- AgSc₄S₂ (space group Cmcm): r²SCAN intensity reflection coefficient at 450 nm 36 %, intensity reflection coefficient at 550 nm 41 %, intensity reflection coefficient at 633 nm 47 %, intensity reflection coefficient at 650 nm 48 %
- Sn₂PdSr (space group Cmcm): r²SCAN intensity reflection coefficient at 450 nm 48 %, intensity reflection coefficient at 550 nm 45 %, intensity reflection coefficient at 633 nm 44 %, intensity reflection coefficient at 650 nm 44 %
- Ir₂RuMg₈ (space group Immm): r²SCAN intensity reflection coefficient at 450 nm 55 %, intensity reflection coefficient at 550 nm 58 %, intensity reflection coefficient at 633 nm 57 %, intensity reflection coefficient at 650 nm 57 %
- Zn₂Au₃Ba₂ (space group Cmcm): r²SCAN intensity reflection coefficient at 450 nm 52 %, intensity reflection coefficient at 550 nm 55 %, intensity reflection coefficient at 633 nm 60 %, intensity reflection coefficient at 650 nm 62 %
- InTaS2 (space group P63/mmc): r2SCAN+rVV10 intensity reflection coefficient at 450 nm 40 %, intensity reflection coefficient at 550 nm 34 %, intensity reflection coefficient at 633 nm 34 %, intensity reflection coefficient at 650 nm 36 %
- PtIrGe₂ (space group Pmn2₁): r²SCAN intensity reflection coefficient at 450 nm 49 %, intensity reflection coefficient at 550 nm 48 %, intensity reflection coefficient at 633 nm 51 %, intensity reflection coefficient at 650 nm 50 %
- SrGaGe (space group P-6m2): r²SCAN intensity reflection coefficient at 450 nm 45 %, intensity reflection coefficient at 550 nm 38 %, intensity reflection coefficient at 633 nm 30 %, intensity reflection coefficient at 650 nm 30 %
- Ni₃Mo (space group Pmmn): r²SCAN intensity reflection coefficient at 450 nm 70 %, intensity reflection coefficient at 550 nm 65 %, intensity reflection coefficient at 633 nm 65 %, intensity reflection coefficient at 650 nm 65 %
- RuMn₂Cr (space group P4/mmm): r²SCAN intensity reflection coefficient at 450 nm 52 %, intensity reflection coefficient at 550 nm 50 %, intensity reflection coefficient at 633 nm 48 %, intensity reflection coefficient at 650 nm 48 %
- Pt₄Nb (space group Imma): r²SCAN intensity reflection coefficient at 450 nm 63 %, intensity reflection coefficient at 550 nm 62 %, intensity reflection coefficient at 633 nm 61 %, intensity reflection coefficient at 650 nm 61 %
- Ca4Ag3Bi8 (space group P-4m2): r2SCAN+rVV10 intensity reflection coefficient at 450 nm 38 %, intensity reflection coefficient at 550 nm 56 %, intensity reflection coefficient at 633 nm 73 %, intensity reflection coefficient at 650 nm 73 %
- NiAuZn (space group P21/m): r²SCAN intensity reflection coefficient at 450 nm 56 %, intensity reflection coefficient at 550 nm 61 %, intensity reflection coefficient at 633 nm 58 %, intensity reflection coefficient at 650 nm 58 %
- Ni₃MgSi₂ (space group P6/mmm): r²SCAN intensity reflection coefficient at 450 nm 46 %, intensity reflection coefficient at 550 nm 58 %, intensity reflection coefficient at 633 nm 60 %, intensity reflection coefficient at 650 nm 59 %
- FeMnSi₄ (space group P4/mmm): r²SCAN intensity reflection coefficient at 450 nm 43 %, intensity reflection coefficient at 550 nm 44 %, intensity reflection coefficient at 633 nm 43 %, intensity reflection coefficient at 650 nm 42 %
- Pt₂NiBa₆ (space group C2/m): r2SCAN+rVV10 intensity reflection coefficient at 450 nm 34 %, intensity reflection coefficient at 550 nm 43 %, intensity reflection coefficient at 633 nm 43 %, intensity reflection coefficient at 650 nm 45 %
- Si₃C (space group P4̄m2): r²SCAN intensity reflection coefficient at 450 nm 34 %, intensity reflection coefficient at 550 nm 30 %, intensity reflection coefficient at 633 nm 29 %, intensity reflection coefficient at 650 nm 29 %
- SnTl₂Ce (space group P4/mmm): r²SCAN intensity reflection coefficient at 450 nm 61 %, intensity reflection coefficient at 550 nm 67 %, intensity reflection coefficient at 633 nm 70 %, intensity reflection coefficient at 650 nm 70 %
- Ga₇Sr₂Ge (space group P4̄m2): r²SCAN intensity reflection coefficient at 450 nm 60 %, intensity reflection coefficient at 550 nm 57 %, intensity reflection coefficient at 633 nm 58 %, intensity reflection coefficient at 650 nm 58 %
- IrCo (space group C2/m): r²SCAN intensity reflection coefficient at 450 nm 64 %, intensity reflection coefficient at 550 nm 65 %, intensity reflection coefficient at 633 nm 67 %, intensity reflection coefficient at 650 nm 68 %
- Au₉Ag₂Ca (space group R3̄m): r²SCAN intensity reflection coefficient at 450 nm 49 %, intensity reflection coefficient at 550 nm 61 %, intensity reflection coefficient at 633 nm 70 %, intensity reflection coefficient at 650 nm 70 %
- Sr2MgZn3 (space group Fmmm): r²SCAN intensity reflection coefficient at 450 nm 56 %, intensity reflection coefficient at 550 nm 66 %, intensity reflection coefficient at 633 nm 68 %, intensity reflection coefficient at 650 nm 67 %
- V₃Nb₂Ge (space group P6₃/mmc): r²SCAN intensity reflection coefficient at 450 nm 57 %, intensity reflection coefficient at 550 nm 57 %, intensity reflection coefficient at 633 nm 62 %, intensity reflection coefficient at 650 nm 62 %
- Y₅S₆ (space group C2/m): r²SCAN intensity reflection coefficient at 450 nm 6 %, intensity reflection coefficient at 550 nm 10 %, intensity reflection coefficient at 633 nm 52 %, intensity reflection coefficient at 650 nm 57 %
- Zn₃RhNi₂Zr₃ (space group P6̄2m): r²SCAN intensity reflection coefficient at 450 nm 56 %, intensity reflection coefficient at 550 nm 54 %, intensity reflection coefficient at 633 nm 48 %, intensity reflection coefficient at 650 nm 46 %
- Cu₄Hf₃ (space group I4/mmm): r²SCAN intensity reflection coefficient at 450 nm 54 %, intensity reflection coefficient at 550 nm 51 %, intensity reflection coefficient at 633 nm 52 %, intensity reflection coefficient at 650 nm 52 %
- PtRh₆Mo₂ (space group C2/m): r²SCAN intensity reflection coefficient at 450 nm 72 %, intensity reflection coefficient at 550 nm 72 %, intensity reflection coefficient at 633 nm 72 %, intensity reflection coefficient at 650 nm 71 %
- Zn₂Ag₅La₅ (space group C2/m): r²SCAN intensity reflection coefficient at 450 nm 49 %, intensity reflection coefficient at 550 nm 61 %, intensity reflection coefficient at 633 nm 67 %, intensity reflection coefficient at 650 nm 69 %
- perovskite NiCaH₃: r²SCAN intensity reflection coefficient at 450 nm 22 %, intensity reflection coefficient at 550 nm 14 %, intensity reflection coefficient at 633 nm 29 %, intensity reflection coefficient at 650 nm 63 %
- MgRhSn (space group F-43m): r²SCAN intensity reflection coefficient at 450 nm 51 %, intensity reflection coefficient at 550 nm 58 %, intensity reflection coefficient at 633 nm 63 %, intensity reflection coefficient at 650 nm 65 %
- Sc₄PS₃ (space group Cmmm): r²SCAN intensity reflection coefficient at 450 nm 16 %, intensity reflection coefficient at 550 nm 14 %, intensity reflection coefficient at 633 nm 46 %, intensity reflection coefficient at 650 nm 54 %
- ScPd3Cu2 (space group Cmmm): r²SCAN intensity reflection coefficient at 450 nm 48 %, intensity reflection coefficient at 550 nm 56 %, intensity reflection coefficient at 633 nm 58 %, intensity reflection coefficient at 650 nm 58 %
- Ga₂Ir₄MgSc (space group P4/mmm): r²SCAN intensity reflection coefficient at 450 nm 51 %, intensity reflection coefficient at 550 nm 51 %, intensity reflection coefficient at 633 nm 46 %, intensity reflection coefficient at 650 nm 46 %